DFT results

KRbNaBiF₆ (F-43m, #216) / HSE06+BSE / E_b (lowest direct exciton) 1.938 eV / photon energy of the first optically allowed exciton resonance 4.429 eV / index of refraction at 589 nm (excitons included) 1.634